Simulation summary

- Co2FeTl intermetallic [No. 225]: SevenNet-l3i5 (machine-learned potential) cell volume 221.2 Å³, number of atoms in the cell 16
- calcium disulfide [No. 71]: r²SCAN cell volume 141.2 Å³, number of formula units Z 2, volume per atom 23.54 Å³
- Lu3Fe2Si3 [Cmcm]: PBEsol cell volume (Z = 4) 529.3 Å³, volume per atom 16.54 Å³
- rhenium boride (Re2B3) [No. 194]: r²SCAN cell volume 96.70 Å³, number of atoms in the cell 10
- indium gallium aluminum nitride (In4Ga3AlN8) [No. 156]: PBEsol cell volume 212.5 Å³, number of atoms in the cell 16, volume per atom 13.28 Å³
- Co7Ag [Fm-3m]: PBEsol cell volume 358.4 Å³, number of formula units Z 4
- wurtzite BP [P63mc]: PBE cell volume 47.04 Å³, number of atoms in the cell 4
- C2H12O4S [No. 14]: r2SCAN+rVV10 cell volume (Z = 4) 643.0 Å³
- Zn4SeS3 [No. 215]: PBEsol cell volume 160.0 Å³, number of formula units Z 1
- LiBF4 [I-4]: r²SCAN cell volume 176.4 Å³, number of atoms in the cell 12
- Y8Sc7MoO24 [P-1]: r2SCAN0 cell volume 484.0 Å³, number of formula units Z 1
- vanadium cadmium iodide (VCdI4) [No. 12]: rev-vdW-DF2 cell volume (Z = 2) 406.7 Å³